FeB-type YNi (Pnma)
functional: DFT-r2SCAN
mean absorption of a small sphere in water from 700 to 1350 nm: 4.8 μm² per μm³
mean absorption of a small sphere in water from 400 to 700 nm: 16.6 μm² per μm³